{"compound": "Ca2(O2)Cl2", "space_group": "C2/m", "method": "r2SCAN+rVV10", "mean free path above which phonons carry half of the heat at 300 K (Boltzmann transport, r²SCAN) [nm]": 20.0, "r2SCAN BTE 4ph share of heat-carrying phonon scattering at T = 300 K [%]": 7.4}
{"compound": "AgCuSe2", "space_group": "C2/m", "method": "r2SCAN+rVV10", "mean free path above which phonons carry half of the heat at 300 K (Boltzmann transport, r²SCAN) [nm]": 5.6, "r2SCAN BTE 4ph share of heat-carrying phonon scattering at T = 300 K [%]": 27.0}
{"compound": "spinel mercury chromite", "method": "DFT-r2SCAN", "mean free path above which phonons carry half of the heat at 300 K (Boltzmann transport, r²SCAN) [nm]": 14.0, "r2SCAN BTE 4ph share of heat-carrying phonon scattering at T = 300 K [%]": 9.0}